Calculated properties

According to DFT-r2SCAN, the complex formed by a tin vacancy and a tantalum atom occupying a tin lattice site in rutile tin(IV) oxide in P42/mnm, No. 136 (remark: Ta_Sn–v_Sn can rearrange into a lower defect; v_Sn can rearrange into a lower defect) has a binding energy Eb (Ta_Sn⁺¹ + V_Sn⁻³ -> (Ta_Sn-V_Sn)⁻², isolated defects minus complex) of 2.66 eV.
According to DFT-HSE06, the complex formed by an oxygen atom occupying an arsenic lattice site and a beryllium atom occupying a gallium lattice site in zinc-blende gallium monoarsenide has a binding energy Eb (Fermi level at the valence band maximum, isolated defects minus complex) of 0.61 eV, a binding energy Eb (Fermi level in the middle of the gap, isolated defects minus complex) of 0.61 eV and a binding energy Eb (neutral defects, isolated defects minus complex) of 1.66 eV.
According to DFT-HSE06, the complex formed by a gallium vacancy and a phosphorus atom occupying a nitrogen lattice site in hexagonal gallium mononitride (remark: P_N–v_Ga(0) can rearrange into a lower defect; P_N–v_Ga can rearrange into a lower defect) has a binding energy Eb (Fermi level at the valence band maximum, isolated defects minus complex) of 1.42 eV and a binding energy Eb (neutral defects, isolated defects minus complex) of 2.31 eV.
At the DFT-HSE06 level, the complex formed by an indium atom occupying a hafnium lattice site and a carbon atom occupying an oxygen lattice site in monoclinic hafnium dioxide (remark: the host may rearrange around C_O–In_Hf(+5); the host may rearrange around C_O(+6); C_O(+6) may not be converged) shows a binding energy Eb (C_O⁺⁶ + In_Hf⁻¹ -> (C_O-In_Hf)⁺⁵, isolated defects minus complex) of 1.96 eV.
At the DFT-r2SCAN level, the complex formed by a tin vacancy and a fluorine atom occupying an oxygen lattice site in alpha-tin(II) oxide shows a binding energy Eb (F_O⁺¹ + V_Sn⁻² -> (F_O-V_Sn)⁻¹, isolated defects minus complex) of 0.87 eV.
At the DFT-r2SCAN level, the complex formed by a molybdenum atom occupying an indium lattice site and a carbon atom occupying an oxygen lattice site in c-indium sesquioxide (remark: a level of C_O–Mo_In may be missing) shows a binding energy Eb (C_O⁺² + Mo_In⁺¹ -> (C_O-Mo_In)⁺³, isolated defects minus complex) of 0.98 eV.
According to DFT-HSE06, the complex formed by the carbon interstitial and a tellurium substitutional in c-elemental silicon (remark: the host may rearrange around Te_Si–C_i(+1)) has a binding energy Eb (Fermi level in the middle of the gap, isolated defects minus complex) of 1.07 eV.
At the DFT-HSE06 level, Al on Si's site next to B on Si's site in beta-Si3N4 in P63/m (remark: the host may rearrange around Al_Si–B_Si(+1)) shows a binding energy Eb (Al_Si⁰ + B_Si⁰ + h⁺ -> (Al_Si-B_Si)⁺¹, isolated defects minus complex) of 1.03 eV.